DFT (r2SCAN) predicts that tetragonal CdNbPt2 [P4/mmm] has a cell volume V (4 atoms) of 66.51 Å³.

DFT (LDA) gives monoclinic Cd6Sn2Se7Te [Pm] a cell volume V (16 atoms) of 373.3 Å³.

r2SCAN+rVV10 gives MgAlNOF6 [Ima2] a cell volume V (40 atoms) of 490.8 Å³.

DFT (r2SCAN) gives cubic Al5AgSe8 [F-43m] a cell volume V (56 atoms) of 1226 Å³.